compound  space group  system  method  remark  result
BaSr4S5  Immm  at 300 K  r2SCAN+rVV10  -  frequency below which heat is carried in 100 nm grains (50%) 78 cm-1; frequency below which heat is carried in 100 nm grains (90%) 142 cm-1
zirconium aluminum silicide (ZrAl2Si)  I-4m2, #119  -  r²SCAN  -  interband ε2 (0.5 eV) 11; interband ε2 (0.75 eV) 15; interband ε2 (1 eV) 31; interband ε2 (1.25 eV) 34; interband ε2 (1.5 eV) 26; interband ε2 (2 eV) 28
AsSeCl  P2_1/c, #14  -  r2SCAN+rVV10 shifted to the HSE06 gap  -  calculated onset above band gap 0.39 eV; onset of direct absorption at 10 per μm 3.26 eV; direct absorption at 589 nm 0.00 per μm; efficiency of an ideal solar cell 0.5 μm thick by direct absorption 11.8 %
C15H13Br2CoN5S  P-1, #2  -  r2SCAN+rVV10  -  volume 12 Å³ per atom
GaSF  P3m1, #156  -  r2SCAN+rVV10  -  energy of formation -1.6 eV per atom
cesium iridium zinc hydride (CsIrZnH6)  P312, #149  -  r²SCAN  -  electrons per atom (filled shells, Cs 5p) 6.0; band centre from the valence band top (filled shells, Cs 5p) -8.23 eV; electrons per atom (filled shells, Ir 5d) 8.1; band centre from the valence band top (filled shells, Ir 5d) -1.63 eV; electrons per atom (filled shells, Zn 3d) 10; band centre from the valence band top (filled shells, Zn 3d) -5.48 eV
strontium bismuth tantalum oxide (SrBi2Ta2O9)  Aea2, #41  neutral oxygen-site vacancy, 8b lattice site, (x, y, z) = (0.25, 0.25, 0.8), O-rich chemical potential limit  r²SCAN  Another defect let the crystal relax to a form that is 5 meV per atom lower, so the crystal is unstable at 0 K  unrelaxed formation energy 4.14 eV; change of net moment 0.0 μB
ScIrGe  P-62m  -  r²SCAN  -  volume 16 Å³ per atom
potassium sodium iron oxide (K2NaFeO3)  Cmme, #67  -  r2SCAN+U  -  elastic constant (C11) 110 GPa; elastic constant (C12) 30.6 GPa; elastic constant (C13) 46.6 GPa; elastic constant (C22) 91.4 GPa; elastic constant (C23) 35.2 GPa; elastic constant (C33) 110 GPa
sodium barium cadmium arsenide (NaBaCdAs2)  C2/m, #12  -  r2SCAN+rVV10  -  energy above hull 55 meV/atom; cohesive energy 2.95 eV/atom; density 5.09 g/cm³
Ni3GeS4  C2, #5  (111) slab, terminated by 2 Ni over Ge, from the bulk band edges  r²SCAN  -  surface electron affinity 4.6 eV
Nb7Ta  I4/mmm  -  PBEsol  -  density of states within about 0.2 eV of the Fermi level 1.482 states/eV per atom; shear modulus (Hill average) 35.08 GPa; Young's modulus (Hill average) 99.03 GPa; elastic constant C11 230.4 GPa; elastic constant C12 186.2 GPa; elastic constant C13 142.9 GPa
BaCu3V2O8(OH)2  P-1, #2  -  r2SCAN+U  -  quadrupole coupling size (V) 1.47 MHz; highest NQR line (V) 0.306 MHz; field gradient Vzz (H) 2.46 ×10²¹ V/m²; field gradient's asymmetry (H) 0.01; quadrupole coupling size (H) 0.170 MHz; highest NQR line (H) 0.128 MHz
scandium ruthenium silicide (ScRu2Si2)  I4/mmm, #139  -  r²SCAN  -  absorption of a small sphere in water (400 to 700 nm) 16 μm²/μm³; absorption of a small sphere in water (700 to 1350 nm) 7.6 μm²/μm³
interface between Ag(111) and rock salt-structured NbC(001)  -  -  r2SCAN+rVV10  -  work of separation 1.62 J/m²; work of adhesion (at most twice the metal's surface energy) 1.62 J/m²; contact angle 72 degrees; spacing 2.62 Å
PtSe1.486S0.514  P-3m1  random alloy  r2SCAN+rVV10  -  mean nearest neighbour distances (Pt–Se) 2.51 Å; mean nearest neighbour distances (Pt–S) 2.41 Å
Sr3GeO5  P4/ncc, #130  strontium-site vacancy, Wyckoff position 8f (0.06, 0.94, 0.25), at the chemical potential limit most favorable to the defect  r2SCAN with HSE06 band edges  -  formation energy with Fermi level at valence band top (charge 0) 3.77 eV; formation energy with Fermi level at valence band top (charge -1) 3.89 eV; formation energy with Fermi level at valence band top (charge -2) 5.20 eV
antimonselite (Sb2Se3)  -  -  r2SCAN+rVV10  -  distance to the next valence band 0.00 eV
LiMn9Ge8Te18  Cmmm, #65  (010) slab  r²SCAN  -  surface energy 0.0 J/m²
AgGe2As3  Cc, #9  -  r2SCAN with spin–orbit coupling  The undoped crystal's own electrons and holes change the coefficient by 10 μV/K or more up to 10²⁰ per cm³ at 300 K, up to 10²⁰ at 600 K and up to 10²¹ at 900 K, and the second set's often at heavier doping and lower temperature too. Those values, of which some even have their sign reversed, hang on the overlap, and on giving electrons and holes the same relaxation time. r2SCAN can close a real gap. HSE06 gives these bands no gap  undoped Seebeck coefficient (third, 300 K) 2 μV/K; undoped Seebeck coefficient (third, 600 K) -9 μV/K; undoped Seebeck coefficient (third, 900 K) -22 μV/K
BaAg2O2  I41/amd  C on O's site, in equilibrium with the phases into which the crystal would decompose  r2SCAN with HSE06 band edges  -  formation energy with Fermi level in mid gap 10.26 eV
bismuth manganese bromide (Bi2MnBr8)  C2/m, #12  -  r2SCAN+U+rVV10 shifted to the HSE06 gap  -  refractive index at long wavelengths 2.31; electronic permittivity 5.33; refractive index at 589 nm 2.44; birefringence at long wavelengths 0.186; birefringence at 589 nm 0.217; Abbe number 13
cobalt platinum sulfide (Co5PtS8)  F-43m, #216  -  r²SCAN  -  log moment slope with log volume 2.98; hydrostatic bulk modulus 121 GPa
sodium cadmium antimonide (NaCdSb)  Pnma, #62  temperature: 900, bands: hse06, carriers: holes, doping: 19  phonons at Γ and the response to a field (r2SCAN)  -  static permittivity, as AMSET was given it 23.8; polar phonon's effective energy 18 meV
magnesium tantalum vanadium oxide (Mg2TaVO6)  R3, #146  -  r2SCAN+U shifted to the HSE06 gap  -  refractive index at long wavelengths 2.00; electronic permittivity 3.99; refractive index at 589 nm 2.04; birefringence at long wavelengths 0.020; birefringence at 589 nm 0.020; Abbe number 29
Sr8N4S  F-43m, #216  -  r2SCAN+rVV10 shifted to the HSE06 gap  -  refractive index at long wavelengths 2.87; electronic permittivity 8.22; refractive index at 589 nm 1.91; onset of direct absorption at 1 per μm 1.06 eV; calculated onset above band gap 0.00 eV; onset of direct absorption at 10 per μm 1.12 eV
yttrium silver oxide (Y3AgO6)  P-1, #2  -  r²SCAN  -  highest mode slope 5.8 cm-1/GPa; highest mode Gruneisen parameter 1.38; least Gruneisen parameter of modes from 50 cm-1 -0.4; bulk modulus 146 GPa
BiPS4  Ibca, #73  bismuth-site tin, 8e site at (0, 0.25, 0.11), most favorable growth conditions for the defect  r2SCAN+rVV10 with HSE06 band edges  -  formation energy with Fermi level at valence band top (charge +1) -0.40 eV; formation energy with Fermi level at valence band top (charge 0) 0.83 eV; formation energy with Fermi level at valence band top (charge -1) 1.73 eV
Ti2AlC MAX phase  -  -  PBEsol  -  energy of formation -0.8 eV per atom
intermetallic Y3Au2In  P4/mmm, #123  (100) in-plane biaxial strain of +2%, no out-of-plane cell relaxation  HSE06  -  lowest optical phonon at the zone centre (negative if imaginary) 40.89 cm⁻¹
barium lanthanum palladium oxide (BaLa2PdO5)  P4/mbm, #127  -  r²SCAN  -  rms displacement at 298 K (O, c) 0.094 Å; rms displacement at 298 K (O, perpendicular to c) 0.102 Å
ScPdIn  P-62m  -  isotropic Eliashberg theory in r2SCAN  -  superconducting temperature by isotropic Eliashberg theory 0.4 K